formula; symmetry; case; expt.; functional; result
Ba2TeSe; No. 123; -; -; PBEsol; "mean linear thermal expansion coefficient at 300 K 15.61 10⁻⁶/K; mean Grüneisen parameter at 300 K 1.573; heat capacity at constant pressure at 300 K 100.40 J/(mol K); entropy at 298.15 K 194.68 J/(mol K)"
NbBeB; No. 187; -; -; PBEsol, harmonic, at constant volume; harmonic heat capacity at 298 K by PBEsol 47.7 J/(mol K)
CdO; Fm-3m; -; linear thermal expansion coefficient 13.4 10⁻⁶/K (NaCl type, mean coefficient on heating, labelled alpha-1000), heat capacity 43.1 J/(mol K) (290.4 K, crystalline), standard entropy 54.8 J/(mol K) (monteponite, 298.15 K); PBEsol; "mean linear thermal expansion coefficient at 300 K 12.77 10⁻⁶/K; mean Grüneisen parameter at 300 K 1.966; heat capacity at constant pressure at 300 K 45.72 J/(mol K); entropy at 298.15 K 57.04 J/(mol K)"
rock-salt ScAs; Fm-3m; -; -; PBEsol, quasi-harmonic to first order, at constant pressure; heat capacity at constant pressure at 300 K by PBEsol 47.2 J/(mol K)
Cd3SnAs2Te2; No. 26; -; -; a learned potential, harmonic, on a structure that the potential relaxed and DFT didn't; "ratio of the lowest phonon gap's upper edge to its lower (1 if there is no gap) by a learned potential 1; zero-point energy by a learned potential 22.8 meV per atom; vibrational entropy at 298 K by a learned potential 348.8 J/(mol K)"
CaNiF6; No. 148; temperature: 300; -; self-consistent phonons (a learned potential corrected by PBEsol, on DFT's structure as the potential relaxed it when warm); "lowest static frequency in the superlattice at 300 K by SCPH in a potential corrected to PBEsol 30 cm⁻¹; static frequency of the softest mode that doubles the cell at 300 K by SCPH in a potential corrected to PBEsol 42 cm⁻¹; static frequency of the lowest optical mode at Γ at 300 K by SCPH in a potential corrected to PBEsol 99 cm⁻¹; anharmonicity σ at 300 K by SCPH as relaxed by a learned potential corrected to PBEsol 0.26; vibrational free energy at 300 K by SCPH in a potential corrected to PBEsol 20.9 meV per atom; vibrational entropy at 300 K by SCPH in a potential corrected to PBEsol 189.6 J/(mol K)"
RbAc2CuTeSe3; No. 63; -; -; PBEsol, harmonic; "vibrational entropy at 298 K by PBEsol 369.6 J/(mol K); lowest phonon among the waves that double the cell (negative if imaginary) by PBEsol 11 cm⁻¹; highest phonon at Γ without the LO shift by PBEsol 179 cm⁻¹; mean phonon frequency by PBEsol 100 cm⁻¹; zero-point energy by PBEsol 18.6 meV per atom; ratio of the lowest phonon gap's upper edge to its lower (1 if there is no gap) by PBEsol 1.2"
ScAuSi; No. 186; element: Au; -; PBEsol, harmonic; "ratio of the lowest phonon gap's upper edge to its lower (1 if there is no gap) by PBEsol 1.29; zero-point energy by PBEsol 35.9 meV per atom; vibrational entropy at 298 K by PBEsol 95.4 J/(mol K); mean frequency of Au's vibrations by PBEsol 90 cm⁻¹; mean force constant of Au by PBEsol 121 N/m; root-mean-square displacement of Au along one axis at 0 K by PBEsol 0.0331 Å"